First-principles data

[r²SCAN+rVV10] TaPdNiTe₃ [P2₁/m]: cell volume per atom = 24 Å^3/atom
[r²SCAN] CaMgS₂O₈ [P3̄m1]: conduction-band effective mass parallel to the ab plane = 0.72 m_0, me*[001] = 0.85 m_0
[HSE06] HfO₂ [Pca2₁], Lu dopant on a Hf site (LuHf): E(0/−) - E_VBM = 0.57 eV, E_CBM - E(0/−) = 5.51 eV
[r²SCAN] CuInGeO4 [I-4]: lowest zone-center optical phonon frequency (negative if imaginary) = -50.12 cm^-1
[r²SCAN+rVV10] C14H10ClP [P21]: formation energy per atom = 0.0 eV per atom
[r²SCAN] Fe2Ni2Ga [R-3m]: electron occupation of the 3d subshell per iron atom = 6.7, mean energy of the filled iron 3d states measured from the Fermi level = -2.99 eV, electron occupation of the 3d subshell per nickel atom = 8.8, mean energy of the filled nickel 3d states measured from the Fermi level = -2.45 eV, electron occupation of the 4s subshell per gallium atom = 1.3, mean energy of the filled gallium 4s states measured from the Fermi level = -7.89 eV
[r²SCAN+rVV10] Y₅Ge₂Sb₂ [Cmce] (remark: metallic, and in good metals electrons carry most of the heat): bulk/shear modulus ratio = 1.79, longitudinal acoustic velocity = 4.52 km/s, transverse elastic wave velocity vt = 2.56 km/s, mean sound velocity vm = 2.84 km/s, T_Debye = 285 K, minimum phonon thermal conductivity = 0.61 W/(m·K)
[r²SCAN] AgBi5Nb4O18 [Cm]: electron occupation of the 4d subshell per niobium atom = 2.5, mean energy of the filled niobium 4d states measured from the valence band edge = -4.38 eV, electron occupation of the 2p subshell per oxygen atom = 4.9, mean energy of the filled oxygen 2p states measured from the valence band edge = -3.05 eV
[PBEsol] CuTi₂C [P6₃/mmc]: lowest zone-center optical phonon frequency (negative if imaginary) = 27.24 cm^-1
[r²SCAN] TiPd₂TlO₅ [Cmmm]: cell volume per atom = 13 Å^3/atom
[r²SCAN+rVV10] Ge4SiS6 [Cc]: elastic stiffness C11 = 25.2 GPa, elastic stiffness C12 = 8.4 GPa, elastic stiffness C13 = 11.1 GPa, elastic stiffness C22 = 48.1 GPa, elastic stiffness C23 = 17.0 GPa, elastic stiffness C33 = 37.9 GPa
[r²SCAN] amorphous Ca70Zr20La10 (remark: a learned potential made the glass; the alloy has partly unmixed; some cells are partly ordered): harmonic specific heat at 100 K = 0.331 J/g·K, harmonic specific heat at 150 K = 0.373 J/g·K, harmonic specific heat at 200 K = 0.390 J/g·K, harmonic specific heat at 250 K = 0.399 J/g·K, harmonic specific heat at 300 K = 0.403 J/g·K, harmonic specific heat at 400 K = 0.408 J/g·K
[r²SCAN with HSE06 band edges] Sr2RhSbO6 [P21/c], F on O's site, site 4e at 0.19 0.21 0.46 (remark: further charges may be stable): number of unpaired electrons in the +1 charge state = 0.00, number of unpaired electrons in the 0 charge state = 1
[r²SCAN] CsLi2(OH)3 [P21/m]: specific isochoric heat capacity cv at T = 298 K = 0.752 J/g·K
[r²SCAN shifted to the HSE06 gap] NpCaSr₂N₄ [Fmm2]: calculated absorption onset energy minus bandgap = 0.35 eV, energy at which direct absorption first reaches 10 per micrometre = 2.94 eV, linear absorption coefficient (direct transitions, 589 nm) = 0.00 per μm, η_max of an ideal 0.5 μm thick solar cell (direct transitions only) = 7.0 %
[r²SCAN] NiHf₂Ge₂ [C2/m]: bulk resistivity times mean free path along the axis where the product is largest = 27.5 ×10⁻¹⁶ Ω m²
[r²SCAN+rVV10] Y2GaBi [Cmcm]: unsigned quadrupole coupling constant (QCC) of Bi = 23.6 MHz, highest nuclear quadrupole resonance frequency of bismuth = 3.83 MHz
[r²SCAN + SOC] RbMo3Se3 [P63/m], electrons (remark: The undoped crystal's own electrons and holes change the coefficient by 10 μV/K or more up to 10²⁰ per cm³ at 300 K, up to 10²⁰ at 600 K and up to 10²¹ at 900 K, and the second set's often at heavier doping and lower temperature too. Those values hang on the gap, and on giving electrons and holes the same relaxation time. r2SCAN can close a real gap. HSE06 gives these bands no gap): maximum power factor divided by relaxation time at 600 K = 0.98 ×10¹⁰ W/(m K² s), maximum power factor divided by relaxation time at 900 K = 1.5 ×10¹⁰ W/(m K² s)
[r²SCAN + SOC] CuNa₅O₂S [P4/mmm], hole carriers (remark: The holes are so heavy that they may hop rather than move in bands, which the calculation assumes): maximum power factor divided by relaxation time at 300 K = 5.8 ×10¹⁰ W/(m K² s), maximum power factor divided by relaxation time at 600 K = 7.3 ×10¹⁰ W/(m K² s), maximum power factor divided by relaxation time at 900 K = 6.3 ×10¹⁰ W/(m K² s)
[r²SCAN+SOC] SnSc₃CN [P3̄m1], neutral Sc-on-Sn antisite (ScSn), 36-atom cell (remark: doubtful: the average over energy may be far from the value at the Fermi level itself, and can even change the other way): N(E) within ~0.4 eV of EF = 0.389 states/eV per atom
[r²SCAN with HSE06 band edges] orthorhombic Sb₂O₃ [Pccn], O-site vacancy (VO), site 4c at 0.25 0.25 0.02, in the growth that favours it most (remark: further charges may be stable): E_f(q = +2, EF = E_VBM) = -2.84 eV, E_f(q = 0, EF = E_VBM) = 1.22 eV
[r²SCAN with HSE06 band edges] β-AlAgO₂, Mn dopant on an Al site (MnAl), in equilibrium with the phases into which the crystal would decompose (remark: further charges may be stable): formation energy (EF = Eg/2) = 1.67 eV
[r²SCAN+U] MnBi₂SbO₈ [Cmmm]: electron occupation of the 6s subshell per bismuth atom = 1.4, mean energy of the filled bismuth 6s states measured from the Fermi level = -9.26 eV, electron occupation of the 6p subshell per bismuth atom = 1.1, mean energy of the filled bismuth 6p states measured from the Fermi level = -5.44 eV, electron occupation of the 3d subshell per manganese atom = 4.9, mean energy of the filled manganese 3d states measured from the Fermi level = -4.00 eV
[r²SCAN] ZnPd₃Tc₄ [P6̄m2], neutral Zn-site vacancy (VZn), Zn-rich: formation energy E_f = 1.8 eV